Fe5Mn3O12 [P1]; r2SCAN+U; cell volume V 420.0 Å³; number of atoms in the cell 40; volume per atom 10.50 Å³
BaO6V4 [P4/mmm]; r2SCAN; volume of the conventional unit cell (Z = 1) 121.4 Å³
Al2NiPt [P4/mmm]; PBEsol; volume of the unit cell (4 atoms) 52.13 Å³
Ag2AuSb [P3m1]; r2SCAN; cell volume V (4 atoms) 79.80 Å³
Pb3HfTi2O9 [Cmmm]; SevenNet-0 (machine-learned potential); unit cell volume (30 atoms) 396.3 Å³
FeB-type YNi [Pnma]; r2SCAN; volume of the conventional unit cell (8 atoms) 161.0 Å³
Ba4Ir2O12Ti [P63mc]; r2SCAN; cell volume V 527.4 Å³; number of formula units Z 2
Hg2SeTe [I-42m]; SevenNet-l3i5+D3(BJ) (machine-learned potential); cell volume 1034 Å³; number of formula units Z 8